DFT results

formula, space group, case, functional, result
2H-aluminum nitride, -, Ca–Zr defect pair (Ca_Al–Zr_Al), HSE06, "complex binding energy for p-type limit, EF = Ev (> 0 is attractive) -0.11 eV; complex binding energy for EF = Ev + Eg/2 (> 0 is attractive) 0.61 eV; complex binding energy for n-type limit, EF = Ec (> 0 is attractive) -0.24 eV; complex binding energy for neutral defects (> 0 is attractive) 4.18 eV"
ScAu2Si, Cmcm, -, MACE-MPA-0 (machine-learned potential), cell volume per atom 17.5 Å^3/atom
orthorhombic NbMo2B4, Immm, -, r2SCAN, unscreened plasma energy of the conduction electrons 6.06 eV; lowest principal unscreened plasma frequency 5.55 eV; lowest bulk plasmon energy 23.96 eV; plasmonic figure of merit −ε′/ε″ at 633 nm 0.72; solar absorptance at zero transmittance 32 %; visible transmittance T_vis at a film thickness of 10 nm 24 %
"β-Ga1.75Al0.25O3/β-AlGa0.75In0.25O3 heterojunction, strained to β-AlGa0.75In0.25O3 (−201)", -, -, a dielectric-dependent hybrid with spin–orbit coupling, ΔEc (second layer relative to the first layer) 0.472 eV; calculated Eg(first layer) 5.293 eV; calculated Eg(second layer) 5.769 eV
sulvanite-type Cu3TaSe4, P-43m, at 300 K, r2SCAN, phonon frequency below which 50% of the heat is carried for a grain size of 100 nm 39 1/cm; phonon frequency below which 90% of the heat is carried for a grain size of 100 nm 71 1/cm
cubic RuCo2Ga, Fm-3m, -, r2SCAN, ΔEf -0.09 eV per atom
Cr6C, C2/m, -, r2SCAN, density 6.67 g/cm³; decomposition energy (negative if stable) 24 meV atom⁻¹; cohesive energy (E_coh) 4.05 eV per atom; electronic DOS g(EF) 0.23 per eV per atom
AlBiCl6, P312, -, mBJ, calculated Eg (direct) 4.613 eV